## Ca2VNi2 (space group No. 12)
PET-OMat-S (machine-learned potential) results
volume of the unit cell (10 atoms): 197.7 Å³